Computed values

Mg₄SnBi in C2/m, no. 12 was studied in r²SCAN, where its volume equals 27.4 Å³ per atom.
Within r²SCAN, YAuAl₄Ge₂ in R-3m, no. 166 is found to have a colour CIELAB (L*) of 76, a colour CIELAB (a*) of -4, a colour CIELAB (b*) of -1 and a colour CIELAB (C*) of 4.
Within r²SCAN+rVV10, Mg₂NF (001) (I4₁/amd) on top of NaI (100) (Fm-3m) is found to have a work of separation of 0.32 J/m², a shortest distance across of 2.34 Å and an interface dipole of -0.12 eV.
Within r²SCAN, Sr2CaF6 in I4/mmm is found to have a formation energy of -4.23 eV per atom.
Within r²SCAN, against HSE06's band edges, a Be interstitial defect in Cu₂HgSiTe₂S₂ in C2, no. 5 is found to have a defect's donor level, below the conduction-band bottom of 0.33 eV and a defect's deepest level, from the nearer band edge of 0.33 eV.
Within r²SCAN + spin-orbit coupling, Ag₃VS₄ in Pmn2₁, no. 31 (remark: The undoped crystal's own electrons and holes change the coefficient by 10 μV/K or more up to 10¹⁸ per cm³ at 600 K and up to 10¹⁹ at 900 K, and the second set's often at heavier doping and lower temperature too. Those values hang on the gap, and on giving electrons and holes the same relaxation time. r2SCAN usually makes a gap too narrow. HSE06 gives these bands a gap of 1.38 eV) is found to have a undoped Seebeck coefficient (600 K) of 333 μV/K and a undoped Seebeck coefficient (900 K) of 234 μV/K.
Within GGA-PBEsol, indium gallium zinc oxide in R3m, no. 160 ((11-20) biaxial strain, ε = -1%) is found to have a calculated band gap of 1.23 eV. In the lab, unstrained InGaZnO4 (R-3m) shows a band gap of 3.5 eV (single crystal).
Within r²SCAN+D3(BJ), dimercury diiodide in I4/mmm, no. 139 is found to have a lowest optical phonon at the zone centre (negative if imaginary) of 30.70 cm⁻¹.
Within r²SCAN+D3(BJ), SO3 in P21/c (+0.75% biaxial strain in the (001) plane) is found to have an energy relative to the unstrained cell of 0.223 meV/atom and a mean in-plane stress, positive in tension of 0.361 GPa.
Within GGA-PBEsol, UAgSi in P6₃/mmc, no. 194 is found to have a bulk modulus of 118 GPa.
Within r²SCAN+rVV10, Sr3S2Cl2 in C2/m is found to have a volume of 31.4 Å³ per atom.
Within r²SCAN + spin-orbit coupling, Rb2KGaAs2 in Ibam is found to have a valence spin splitting of 0.00 meV, a valence spin splitting coefficient α of 0.00 eV Å, a conduction spin splitting of 0.00 meV and a conduction spin splitting coefficient α of 0.00 eV Å.
Within r²SCAN, the 121Sb Mössbauer spectrum of Ni₃IrSb₈ in P2/m, no. 10 is found to have a mean isomer shift against InSb of -0.58 mm/s.
a-Si₈₆N₁₄ (2.393 g/cm3) was studied in r²SCAN with HSE06's shift (remark: a learned potential made the glass; this method failed a lab check: refractive index), where its refractive index at 633 nm equals 4.036.
Within HSE, Ta2VS6 in Cm is found to have a calculated layer band gap of 1.09 eV.
Within r²SCAN+SOC, SrCaSn₂S₄ in P2/m, no. 10 is found to have a volume of 25.4 Å³ per atom.
Within r²SCAN+U, VP₂O₇ in P2₁/c, no. 14 is found to have a field gradient Vzz (V) of 8.44 ×10²¹ V/m², a field gradient's asymmetry (V) of 0.44, a quadrupole coupling size (V) of 10.6 MHz and a highest NQR line (V) of 2.23 MHz.
Within r²SCAN, NiPd₃Si₄ in P2₁/m, no. 11 (T/K = 600) (remark: metallic, and in good metals electrons carry most of the heat; by r2SCAN, their part is 44 W/(m K) at 300 K; the lattice part leaves out scattering by electrons, so may be too high) is found to have a lattice thermal conductivity (a) of 2.7 W/(m K), a lattice thermal conductivity (b) of 2.3 W/(m K) and a lattice thermal conductivity (c) of 2.3 W/(m K).
Within RPA+ on r²SCAN's orbitals, In diffusing interstitially in elemental silicon (1+ charge state) (remark: r2SCAN's gap at that k-point is only 0.27 eV in one structure, and the RPA is unsure at small gaps) is found to have a migration barrier (in all three dimensions) of 1.11 eV.
Within r²SCAN+rVV10, Ba₂BiF₂ in I4/mmm, no. 139 is found to have a lowest plasma frequency of any direction of 0.06 eV, a highest plasma frequency of any direction of 4.64 eV, a plasma frequency along a of 4.64 eV, a plasma frequency along b of 4.64 eV, a plasma frequency along c of 0.06 eV and a root-mean-square Fermi velocity of 9.07 10⁵ m/s.
AgTeOF₅ in P-1, no. 2 was studied in r²SCAN, where its calculated least direct gap equals 1.85 eV.
Within r²SCAN+U, NaCa₂PuBr₈ in P2/m, no. 10 is found to have a sizes of spin moments (with spin-orbit coupling, Pu) of 4.64 μB and a net spin moment (with spin-orbit coupling) of 4.85 μB per formula unit.
Within HSE06 + spin-orbit coupling, electrons in orthorhombic lead dichloride is found to have a Seebeck coefficient at 600 K (doping 1e+18 per cm³) of -769 μV/K, a Seebeck coefficient at 600 K (doping 1e+19 per cm³) of -570 μV/K, a Seebeck coefficient at 600 K (doping 1e+20 per cm³) of -373 μV/K and a Seebeck coefficient at 600 K (doping 1e+21 per cm³) of -180 μV/K.
Within r²SCAN+rVV10, the (10-1) surface of HgAs2 in C2/m (ending in Hg over As and, on the other side, ending in As over As) is found to have a mean surface energy of 0.50 J/m² and a mean tensile surface stress averaged over directions of -0.2 N/m.
YbAu3Ga7 in R-3c was studied in r²SCAN, where its states at the Fermi level equals 0.47 per eV per atom.
Within r²SCAN, CaAg₄Al₂ in I4/mmm, no. 139 is found to have a field gradient Vzz (Al) of -0.46 ×10²¹ V/m², a field gradient's asymmetry (Al) of 0.00, a quadrupole coupling size (Al) of 1.65 MHz and a highest NQR line (Al) of 0.494 MHz.
Holes in BaGa₂O₃S in Imm2, no. 44 was studied in HSE06 + spin-orbit coupling (remark: The holes are so heavy that they may hop rather than move in bands, which the calculation assumes), where its Seebeck coefficient at 600 K (doping 1e+18 per cm³) equals 771 μV/K, its Seebeck coefficient at 600 K (doping 1e+19 per cm³) equals 572 μV/K, its Seebeck coefficient at 600 K (doping 1e+20 per cm³) equals 373 μV/K and its Seebeck coefficient at 600 K (doping 1e+21 per cm³) equals 169 μV/K.
Within r²SCAN+rVV10, CaSi₂B₂O₈ in P-1, no. 2 is found to have a calculated least direct gap of 7.06 eV.
Within HSE, Pt₂CuIn in P4/mmm, no. 123 is found to have a formation energy of -0.53 eV per atom.
Within HSE06 + spin-orbit coupling, the Zn₀.₈₇₅Mg₀.₁₂₅S₀.₃₁₂₅Te₀.₆₈₇₅/In₀.₃₇₅Ga₀.₆₂₅As₀.₈₇₅Sb₀.₁₂₅ interface, (110) orientation, at the in-plane lattice constant of InP (remark: this method failed a lab check: barrier for electrons) is found to have an electron barrier from the first layer into the second of -0.785 eV.
CaCr₃O₄ in Pm-3n, no. 223 (carriers: holes) was studied in HSE06 with spin-orbit coupling where it matters, at 300 K (remark: without spin-orbit coupling), where its density-of-states mass of the holes in HSE06 equals 9.09 mₑ.
niobium(II) oxide in Pm-3m, no. 221 (uniaxial [111] strain of +1.5%, laterally clamped) was studied in SCAN, where its calculated band gap equals 0.00 eV. As measured, unstrained NbO (NaCl type, Pm-3m) has a band gap of 0 eV (a metal, no gap).